First-principles data

r2SCAN gives Sn$_2$IrSrGe [I4mm] a number of electrons in occupied 4s states per Ge atom of 1.6, an occupied Ge 4s band centre relative to E$_F$ of -8.39 eV, a number of electrons in occupied 4p states per Ge atom of 3.0 and an occupied Ge 4p band centre relative to E$_F$ of -2.87 eV. r2SCAN gives Rh$_5$CoTa$_6$ [Immm] a bare plasma frequency ω$_{pl}$ of 5.70 eV, a root-mean-square Fermi velocity of 5.16 ×10⁵ m/s, a product of electrical resistivity ρ and carrier mean free path λ of 8.35 ×10⁻¹⁶ Ω m², a lowest plasma frequency ω$_p$ of 4.94 eV, a max. plasma freq. of 6.13 eV and a figure of merit ρλ along the optimal transport axis of 7.22 ×10⁻¹⁶ Ω m². rVV10 gives CH$_4$N$_2$Se [P2$_1$2$_1$2] (under 3 GPa pressure) a theoretical band gap of 1.95 eV. HSE06 gives Rb2MgBe2Se4 [C2/m] a theoretical band gap of 3.53 eV. r²SCAN+rVV10 with HSE06 band edges gives an O$_{P}$ center in CaSr$_2$P$_2$ [Ibam] a zero-phonon line energy E$_{ZPL}$ for capture of a hole by the defect with charge 0 of 1.08 eV, a lattice relaxation energy for hole capture by the 0 charge state of 0.49 eV, a mean phonon energy of the q → q + 1 hole-capture transition with q = 0 of 25 meV, a lower-bound estimate of the Huang–Rhys parameter S for hole trapping in charge state 0 of 19.5, a classical nonradiative hole-trapping barrier (defect charge 0 before capture) of 0.17 eV and an emission peak energy for radiative hole capture in charge state 0 of 0.58 eV. r²SCAN+U predicts that β-Mn$_2$GeO$_4$ has an enthalpy of formation of -2.01 eV per atom. r²SCAN+rVV10 predicts that SiO$_2$(101) [P4$_1$2$_1$2] on ML HfSe$_2$, which rearranged (remark: an idealized interface; this method failed its lab check) has an inverse interfacial capacitance density in the static limit of -0.3 m²/F and an additional equivalent oxide thickness (EOT) including ionic relaxation of -0.1 Å. r2SCAN predicts that Ru$_2$Ba$_3$O$_7$ [I4/mmm] (remark: the magnetic order is undecided) has a total magnetic moment per atom of 0.34 μB per atom.